{"compound": "CaY2GaO", "space_group": "P4/mmm, #123", "method": "DFT-r2SCAN", "E_hull [meV atom⁻¹]": 78, "energy of cohesion [eV/atom]": 4.74, "Fermi-level density of states [per eV per atom]": 0.37, "bare electronic specific heat coefficient γ [mJ/(mol K²)]": 4.40, "density [g/cm^3]": 4.86}
{"compound": "CaRh3Sn2", "space_group": "P6/mmm, #191", "method": "DFT-r2SCAN", "E_hull [meV atom⁻¹]": 30, "energy of cohesion [eV/atom]": 4.73, "Fermi-level density of states [per eV per atom]": 0.41, "bare electronic specific heat coefficient γ [mJ/(mol K²)]": 5.82, "density [g/cm^3]": 8.22, "formation energy with SOC [eV/atom]": -0.569}
{"compound": "Nb2Ru5ZnB2", "space_group": "P4/mbm, #127", "method": "DFT-r2SCAN", "E_hull [meV atom⁻¹]": 0.0, "energy of cohesion [eV/atom]": 6.28, "Fermi-level density of states [per eV per atom]": 0.49, "bare electronic specific heat coefficient γ [mJ/(mol K²)]": 11.6, "density [g/cm^3]": 10.14}
{"compound": "K2Ga3", "space_group": "I4/mmm, #139", "method": "a learned potential, harmonic, at constant volume, without any electrons' part, on a structure that the potential relaxed and DFT didn't", "constant-volume heat capacity CV at 298 K (MLIP, harmonic approximation) [J/(mol K)]": 121.0}
{"compound": "Sc4Ag2ZnGa", "space_group": "R-3m, #166", "method": "DFT-r2SCAN", "E_hull [meV atom⁻¹]": 18, "energy of cohesion [eV/atom]": 3.68, "Fermi-level density of states [per eV per atom]": 0.64, "bare electronic specific heat coefficient γ [mJ/(mol K²)]": 12.16, "density [g/cm^3]": 5.69}
{"compound": "YRu3AlSn", "space_group": "P63/mmc, #194", "method": "PBEsol+DMFT", "electronic heat capacity coefficient [mJ/(mol K²)]": 23.058}
{"compound": "Sc3HfZr2N6", "space_group": "C2/m", "method": "DFT-r2SCAN", "E_hull [meV atom⁻¹]": 9, "energy of cohesion [eV/atom]": 6.98, "Fermi-level density of states [per eV per atom]": 0.24, "bare electronic specific heat coefficient γ [mJ/(mol K²)]": 6.7, "density [g/cm^3]": 6.90, "formation energy with SOC [eV/atom]": -2.100}
{"compound": "HfTaSe", "space_group": "P4/nmm, #129", "method": "r2SCAN+rVV10", "E_hull [meV atom⁻¹]": 44, "energy of cohesion [eV/atom]": 6.78, "Fermi-level density of states [per eV per atom]": 0.62, "bare electronic specific heat coefficient γ [mJ/(mol K²)]": 4.38, "density [g/cm^3]": 12.21, "formation energy with SOC [eV/atom]": -0.874}